{"formula": "ScV4C4", "sg": "I4/m", "xc": "DFT (r2SCAN)", "volume of the unit cell [Å³]": 189.5, "number of formula units Z": 2}
{"formula": "Ag5Al", "sg": "P2/m, no. 10", "xc": "EAM (force field)", "unit cell volume (6 atoms) [Å³]": 101.5, "volume per atom [Å³]": 16.92}
{"formula": "TlSe-type thallium indium ditelluride", "xc": "PET-OMat-S (machine-learned potential)", "volume of the unit cell (16 atoms) [Å³]": 558.6}
{"formula": "ZnPt2O6", "sg": "P-31m, no. 162", "xc": "DFT (r2SCAN)", "unit cell volume [Å³]": 98.55, "number of atoms in the cell": 9}
{"formula": "ZrTa2NbN4", "sg": "P2/m, no. 10", "xc": "MACE-MPA-0 (machine-learned potential)", "unit-cell volume [Å³]": 90.40, "number of formula units Z": 1}
{"formula": "vanadium dioxide", "sg": "Cmcm, no. 63", "xc": "SevenNet-0 (machine-learned potential)", "unit cell volume [Å³]": 304.6, "number of formula units Z": 8}
{"formula": "Li4MgSb2", "sg": "R-3m, no. 166", "xc": "r²SCAN+rVV10", "cell volume (hexagonal axes, Z = 3) [Å³]": 417.7}
{"formula": "Pd5CdAs", "sg": "P4/mmm, no. 123", "xc": "PET-MAD-S 1.6 (machine-learned potential)", "conventional cell volume [Å³]": 112.7, "number of formula units Z": 1}
{"formula": "TaCoCuAl", "sg": "P4mm, no. 99", "xc": "DFT (r2SCAN)", "unit cell volume [Å³]": 52.50, "number of formula units Z": 1, "volume per atom [Å³]": 13.12}
{"formula": "Hf4BP3", "sg": "Pm-3m, no. 221", "xc": "PET-OMAD-S (machine-learned potential)", "unit-cell volume (8 atoms) [Å³]": 131.7}
{"formula": "AlScTa2O8", "sg": "I-4, no. 82", "xc": "DFT (PBE)", "volume of the conventional unit cell (24 atoms) [Å³]": 251.2, "volume per atom [Å³]": 10.46}
{"formula": "B3NAsSb", "sg": "P3m1, no. 156", "xc": "DFT (PBEsol)", "unit cell volume [Å³]": 75.64, "number of formula units Z": 1}
{"formula": "AgHg2AlS4", "sg": "I-42m, no. 121", "xc": "DFT (r2SCAN)", "cell volume (Z = 2) [Å³]": 376.6}
{"formula": "Cs2ThU3O12", "sg": "R-3m, no. 166", "xc": "DFT (r2SCAN)", "unit-cell volume (hexagonal axes) [Å³]": 1086, "number of formula units Z": 3, "volume per atom [Å³]": 20.12}
{"formula": "Ba2V4Te3O18", "sg": "C2/c, no. 15", "xc": "r²SCAN+D4", "cell volume (108 atoms) [Å³]": 1615}
{"formula": "TaVO5", "sg": "I4mm, no. 107", "xc": "DFT (PBE)", "conventional cell volume (Z = 2) [Å³]": 239.9, "volume per atom [Å³]": 17.13}
{"formula": "Nd10In3Te3", "sg": "P-62m, no. 189", "xc": "r²SCAN+rVV10", "volume of the conventional unit cell (16 atoms) [Å³]": 493.3, "volume per atom [Å³]": 30.83}
{"formula": "Mo3Nb7", "sg": "C2/m, no. 12", "xc": "hybrid DFT (HSE06)", "unit cell volume (20 atoms) [Å³]": 339.3, "volume per atom [Å³]": 16.97}
{"formula": "Sc3Pt2Ag3", "sg": "P-62m, no. 189", "xc": "SevenNet-l3i5 (machine-learned potential)", "unit cell volume (Z = 1) [Å³]": 156.7}
{"formula": "C10H12F8", "sg": "P21/c, no. 14", "xc": "r²SCAN+rVV10", "volume of the unit cell (60 atoms) [Å³]": 507.6, "volume per atom [Å³]": 8.460}
{"formula": "aluminum hydride", "sg": "R-3c, no. 167", "xc": "DFT (LDA)", "unit-cell volume (hexagonal axes, 24 atoms) [Å³]": 187.4}
{"formula": "zirconium nitride", "sg": "P63/mmc, no. 194", "xc": "PET-MAD-S 1.6 (machine-learned potential)", "cell volume V (Z = 2) [Å³]": 50.28}
{"formula": "Ba3MnTa2O9", "sg": "P-3m1", "xc": "r²SCAN+U", "unit-cell volume (15 atoms) [Å³]": 210.9}
{"formula": "Zr3S3Se2Te", "sg": "R3", "xc": "rVV10", "cell volume (hexagonal axes) [Å³]": 693.6, "number of formula units Z": 3}
{"formula": "Sr2InBi5", "sg": "I4/mmm, no. 139", "xc": "DFT (PBEsol)", "unit cell volume [Å³]": 488.8, "number of atoms in the cell": 16}
{"formula": "cobalt phosphorus trisulfide", "sg": "C2/m, no. 12", "xc": "MS2", "unit cell volume (Z = 4) [Å³]": 382.0}
{"formula": "BaSr3Au8Al4Sn4", "sg": "I4mm, no. 107", "xc": "DFT (r2SCAN)", "volume of the conventional unit cell [Å³]": 937.4, "number of formula units Z": 2, "volume per atom [Å³]": 23.44}
{"formula": "B2 HfRu", "sg": "Pm-3m", "xc": "DFT (r2SCAN)", "volume of the conventional unit cell [Å³]": 33.71, "number of atoms in the cell": 2}
{"formula": "BaGeN2", "sg": "Pbca", "xc": "DFT (r2SCAN)", "cell volume (Z = 16) [Å³]": 1010}
{"formula": "InVN2Cl2", "sg": "Cm, no. 8", "xc": "DFT (LDA)", "unit cell volume (12 atoms) [Å³]": 209.2}
{"formula": "CsPt2Te3", "sg": "R-3m, no. 166", "xc": "DFT (PBEsol)", "unit cell volume (hexagonal axes) [Å³]": 1167, "number of formula units Z": 6}
{"formula": "CrHfF6", "sg": "R-3", "xc": "DFT (PBEsol)", "cell volume V (hexagonal axes, 24 atoms) [Å³]": 398.9, "volume per atom [Å³]": 16.62}